When hexagonal iron monogermanide is calculated with r2SCAN, the ħω_p (minimum over directions) is 2.11 eV, the largest principal value of the plasma frequency tensor is 3.07 eV, the intraband plasma frequency for a-axis polarisation is 3.07 eV, the plasma frequency along the b axis is 3.07 eV, the intraband plasma frequency for c-axis polarisation is 2.11 eV and the √⟨v_F²⟩ is 2.44 10⁵ m/s.